Simulation summary

Formula	Symmetry	Theory	Remark	Bulk over shear modulus	Longitudinal sound speed [km/s]	Transverse sound speed [km/s]	Mean sound speed [km/s]	Debye temperature [K]	Minimum lattice thermal conductivity [W/(m K)]
PtRh2Fe3	P4/mmm	DFT-r2SCAN	metallic, and in good metals electrons carry most of the heat	2.32	5.36	2.80	3.14	393	1.1